Computed values

formula, space group, method, remark, result
Li3Al5 intermetallic, P2/m, GGA-PBEsol, -, volume of the conventional unit cell 128.6 Å³; number of atoms in the cell 8
titanium molybdenum tin sulfide TiMo2SnS8, C2/m, GGA-PBEsol, -, unit cell volume (Z = 2) 469.0 Å³
W3TeO12, Amm2, PET-OMAD-S (machine-learned potential), -, unit cell volume 448.1 Å³; number of formula units Z 2
Cs2CrO4, Pnma, BLYP, -, unit cell volume 670.0 Å³; number of formula units Z 4
Ag2Ga2TeSe3, Fmm2, N12, -, cell volume 829.1 Å³; number of formula units Z 4
TiTaRu2 intermetallic, R-3m, r²SCAN, -, conventional cell volume (hexagonal axes) 361.7 Å³; number of atoms in the cell 24
FeRh4ZnCd2 intermetallic, P4/mmm, r²SCAN, not the ground state, unit cell volume (Z = 1) 118.6 Å³
yttrium copper arsenide YCuAs2, P4/nmm, r²SCAN, -, volume of the unit cell (Z = 2) 149.8 Å³
GaAlPSb, P-4m2, PET-OMAD-S (machine-learned potential), -, unit-cell volume 193.8 Å³; number of atoms in the cell 8
CsRb2Au(N3)2, P4/nbm, r²SCAN+rVV10, -, cell volume (20 atoms) 447.8 Å³; volume per atom 22.39 Å³
rock-salt lanthanum monosulphide, -, PET-OMAD-S (machine-learned potential), -, unit cell volume 197.6 Å³; number of atoms in the cell 8
TaNb2W3 intermetallic, P4/mmm, AM05, -, cell volume (Z = 1) 98.36 Å³
cadmium lead selenide CdPbSe2, P4/mmm, optB88-vdW, -, volume of the conventional unit cell 110.5 Å³; number of atoms in the cell 4
Cs2ZnMgI2Br4, I4/mmm, MACE-MPA-0+D3(BJ) (machine-learned potential), -, cell volume 665.3 Å³; number of formula units Z 2
ZrGe3O8, C2/m, MACE-MPA-0 (machine-learned potential), -, unit cell volume 253.8 Å³; number of formula units Z 2; volume per atom 10.58 Å³
CoNi4Fe3 intermetallic, Cmm2, PET-OMat-S (machine-learned potential), -, conventional cell volume 178.3 Å³; number of atoms in the cell 16
GeSeS, P4/mbm, SevenNet-l3i5 (machine-learned potential), -, conventional cell volume (12 atoms) 263.4 Å³
Fe3CoB4, Pmn21, GGA-PBEsol, -, unit cell volume (Z = 2) 123.0 Å³; volume per atom 7.686 Å³
Sr2Pb4TeSe5, C2/m, r²SCAN, -, unit-cell volume 743.7 Å³; number of atoms in the cell 24
mercury beryllium oxide HgBeO2, I-42d, r²SCAN+rVV10, -, conventional cell volume (16 atoms) 171.0 Å³
cesium rubidium lutetium fluoride CsRb2LuF6, Pc, r²SCAN, -, volume of the unit cell (Z = 2) 423.6 Å³
BaNiSi2O6, I4/mmm, GGA-PBEsol, -, cell volume V (40 atoms) 537.2 Å³
Ta3Pd, Pm-3n, mBEEF, -, volume of the conventional unit cell (8 atoms) 133.6 Å³; volume per atom 16.70 Å³
lithium silver oxide LiAgO2, C2/m, GGA-PBEsol, -, cell volume 86.00 Å³; number of atoms in the cell 8; volume per atom 10.75 Å³
iron copper silicide Fe13Cu2Si4, Cmmm, r²SCAN, -, cell volume (Z = 4) 858.0 Å³
La2Zr2O7, Fd-3m, PET-MAD-S 1.6 (machine-learned potential), -, unit cell volume (88 atoms) 1259 Å³
sodium nickel oxide Na4Ni2O5, Fddd, PBE+U, -, cell volume V 1052 Å³; number of formula units Z 8
tin niobium telluride Sn2NbTe6, P1, r²SCAN+rVV10, -, unit cell volume 544.1 Å³; number of atoms in the cell 18; volume per atom 30.23 Å³
PdPb4 intermetallic, Ccce, GGA-PBEsol, -, conventional cell volume 535.9 Å³; number of formula units Z 4
Fe2RuHg intermetallic, P42/mcm, r²SCAN, -, unit-cell volume 235.7 Å³; number of atoms in the cell 16; volume per atom 14.73 Å³
rubidium cadmium titanium oxide Rb2CdTiO4, I-4, MACE-MPA-0 (machine-learned potential), -, unit cell volume (Z = 2) 313.6 Å³
Ga4AlN3As2, Imm2, LDA, -, unit cell volume 290.5 Å³; number of formula units Z 2; volume per atom 14.52 Å³